| Crystal | Space group | Theory | Computed Eg [eV] |
|---|---|---|---|
| Sc4RuNi2Zn | R-3m | HSEsol | 0.0 |